formula & space group & system & theory & remark & result \\
\hline
Ra2MnPaO6 & I4/mmm & - & r²SCAN+U & - & energy above the convex hull 0.0 meV per atom; crystal density 8.86 g cm⁻³; formation enthalpy with spin-orbit coupling -3.197 eV/atom \\
Ni$_{5}$AuAgIn$_{5}$ & Cm, no. 8 & - & SevenNet-l3i5 (machine-learned potential) & - & frequency of the lowest Γ-point optical mode (negative values denote imaginary frequencies) 33.55 cm-1 \\
Ag(111) on NbC(001) (rock salt structure) & - & - & r²SCAN+rVV10 & - & W$_{sep}$ 1.62 J/m^2; adhesion energy W$_{ad}$ (capped at twice the metal's surface energy) 1.62 J/m^2; contact angle 72.2 deg; vertical distance across the interface 2.62 angstrom \\
I4/mmm In(101) on P-4m2 InGaAs2(112) [zincblende (110)] & - & - & r²SCAN+rVV10 & - & closest atomic contact across the interface 2.70 angstrom; interfacial dipole -0.693 eV \\
TaMoReSe$_{6}$ & Cm, no. 8 & 2D form, 3 layers & HSE06+D3 & - & computed electronic band gap 1.27 eV \\
Co$_{3}$Cu$_{7}$ & C2/m, no. 12 & - & PBEsol & - & crystal density 9.298 g cm⁻³; nearest-neighbor distance averaged over all atoms 2.451 angstrom; lattice parameter along the a axis 12.74 angstrom; b 3.534 angstrom; lattice parameter c 5.018 angstrom; conventional unit-cell parameter β 100.7 deg \\
amorphous Pr$_{0.9}$Sc$_{0.1}$O$_{1.5}$ on GaN & - & - & dielectric-dependent PBE0 & a learned potential made the glass; 4f levels left out & computed band-gap energy of the gate insulator 4.959 eV \\
Cu$_{2}$HgSiTe$_{2}$Se$_{2}$ & Fmm2, no. 42 & - & r²SCAN+rVV10 & - & bulk modulus K 61 GPa \\